Simulation summary

formula & space group & case & functional & remark & energy gain upon self-trapping [eV] \\
\hline
Zn3BeTe4 & I-42m & self-trapped electron & r2SCAN+rVV10 & no self-trapped carrier was found & 0.00 \\